Computed values

DFT-r2SCAN run on Co9 La1 Nb2 [R3̄m, No. 166] finished: net magnetization = 1.00 T, spin polarisation at the Fermi level = -48 %
r2SCAN+U run on Cu3 Mg1 O14 V4 [P1, No. 1] finished: formation energy per atom = -2.01 eV per atom
DFT-r2SCAN run on FePd2Ge3 [Pnma] finished: formation energy per atom = -0.24 eV per atom
DFT-r2SCAN run on magnesium scandium sulfide thiospinel (remark: without LO-TO splitting) finished: ω_max(Γ) = 363 1/cm